Simulation summary

crystal, symmetry, functional, remark, result
IrCo₂Pt, I-4m2, GGA-PBEsol, -, unit-cell volume (Z = 2) 100.1 Å³
AuGaS2, I-42d, vdW-DF2, -, unit cell volume (Z = 4) 390.7 Å³
CuBi₃, Cmce, r²SCAN+rVV10, -, conventional cell volume (Z = 8) 880.3 Å³
ZnRe₂O₈, P-3m1, rev-vdW-DF2, "doubtful: the pseudopotential, basis or grid may have caused an error", conventional cell volume 177.6 Å³; number of formula units Z 1
Ti₂Ta₆O₁₁, P-3m1, r²SCAN+U, -, conventional cell volume 231.8 Å³; number of atoms in the cell 19
lonsdaleite (C), -, revPBE+D3(BJ), -, cell volume V (4 atoms) 22.42 Å³
hexagonal diamond Sn, P63/mmc, GGA-PBE, -, unit cell volume 149.2 Å³; number of atoms in the cell 4; volume per atom 37.30 Å³
hexagonal diamond Si, P63/mmc, optPBE-vdW, -, volume of the unit cell 82.37 Å³; number of atoms in the cell 4